Crystal	Symmetry	Theory	Remark	Result
monoclinic Y$_{4}$Bi$_{3}$O$_{6}$F$_{9}$	Pc	r²SCAN	-	unit cell volume (44 atoms) 612.0 Å³
monoclinic Zr$_{3}$Nb$_{2}$N$_{5}$	C2/m	r²SCAN	-	unit cell volume (20 atoms) 231.0 Å³
hexagonal Mg$_{2}$AuAl$_{3}$	P6$_{3}$/mmc	r²SCAN	-	unit cell volume 212.4 Å³; number of formula units Z 2
trigonal TiSiC$_{2}$	P3m1	PBEsol	-	unit cell volume (4 atoms) 46.00 Å³; volume per atom 11.50 Å³
α-quartz SiO$_{2}$	P3$_{2}$21	non-SCC DFTB (tight binding)	-	unit cell volume 110.8 Å³; number of atoms in the cell 9
rhombohedral TiBi$_{2}$AlO$_{6}$	R3	optPBE-vdW	-	unit cell volume (hexagonal axes) 364.3 Å³; number of formula units Z 3; volume per atom 12.14 Å³
tetragonal Hg$_{2}$SnGeP$_{4}$	I-4	PBEsol	-	unit cell volume 376.6 Å³; number of formula units Z 2; volume per atom 23.54 Å³
Al4NP2As	Pm	r2SCAN+rVV10	-	unit cell volume 143.2 Å³; number of atoms in the cell 8; volume per atom 17.90 Å³
LaRhTl4Si2	P4/mmm	r²SCAN	-	unit cell volume 192.1 Å³; number of atoms in the cell 8
ErCu6O8Cl	Fm-3m	r2SCAN+U	-	unit cell volume (64 atoms) 772.5 Å³
tetragonal TaNi	P4/nmm	HSE06	-	unit cell volume 56.93 Å³; number of formula units Z 2
monoclinic In$_{2}$Ga$_{2}$AlAs$_{3}$Sb$_{2}$	Cm	r²SCAN	-	unit cell volume 1098 Å³; number of formula units Z 4
half-Heusler TiPdSb	-	PBE	-	unit cell volume (Z = 4) 243.8 Å³; volume per atom 20.32 Å³
2H-CrS2	P63/mmc	r2SCAN+rVV10	-	unit cell volume (6 atoms) 101.6 Å³; volume per atom 16.94 Å³
trigonal MgZnMo$_{2}$As$_{4}$	P-3m1	r²SCAN	-	unit cell volume 142.0 Å³; number of formula units Z 1
cubic Ba$_{3}$Ir$_{4}$Pb$_{4}$	I-43m	PBEsol	-	unit cell volume (Z = 2) 577.3 Å³
FePtCo2Mn8	Pm	r²SCAN	doubtful	unit cell volume 169.4 Å³; number of atoms in the cell 12
orthorhombic KTeSeO$_{6}$	Imma	PBE	-	unit cell volume 518.2 Å³; number of formula units Z 4
BeCu2SiSe4	I-42m	SCAN	-	unit cell volume 314.2 Å³; number of formula units Z 2; volume per atom 19.64 Å³
rhombohedral ZnInAsTe	R3m	PET-OMat-S (machine-learned potential)	-	unit cell volume (hexagonal axes, 12 atoms) 356.2 Å³
monoclinic Ba$_{4}$CuO$_{4}$	Cm	r²SCAN	-	unit cell volume 774.7 Å³; number of atoms in the cell 36
Cs2ZnTiS4	Fddd	r2SCAN+rVV10	-	unit cell volume 1942 Å³; number of atoms in the cell 64
rhombohedral BaTiP$_{2}$	R-3m	PET-MAD-S 1.6 (machine-learned potential)	-	unit cell volume (hexagonal axes, Z = 3) 274.4 Å³
orthorhombic MgBe$_{3}$S$_{3}$Se	Pmm2	HSE06	-	unit cell volume 134.7 Å³; number of formula units Z 1